Simulation summary

formula & symmetry & system & method & remark & result \\
\hline
barium indium tantalate (Ba$_{2}$InTaO$_{6}$) & Fm-3m, No. 225 & indium-on-barium antisite defect, growth conditions giving the lowest defect formation energy & r²SCAN with HSE06 band edges & further charges may be stable & formation energy with Fermi level at valence band top (charge +1) -0.51 eV; formation energy with Fermi level at valence band top (charge 0) 1.97 eV; formation energy with Fermi level at valence band top (charge -1) 4.38 eV; formation energy with Fermi level at valence band top (charge -2) 9.90 eV; formation energy with Fermi level at valence band top (charge -3) 14.77 eV \\
InGa$_{2}$AsSb$_{2}$ & P3m1, No. 156 & (10-10)-plane biaxial strain: -4.5% & r²SCAN & - & density of states within about 0.2 eV of the Fermi level 0.053 states/eV per atom; energy relative to the unstrained cell 41.33 meV/atom; mean in-plane stress, positive in tension -5.287 GPa \\
(310) W$_{3}$Al surface & Pm-3n, No. 223 & - & r²SCAN & - & work function 4.53 eV \\
carbon disulphide (CS$_{2}$) & P4$_{2}$/mnm, No. 136 & - & MACE-MPA-0+D3(BJ) (machine-learned potential) & doubtful: it relaxed to a cell whose proportions differ from the given one's by over 8% & formation energy 0.22 eV per atom \\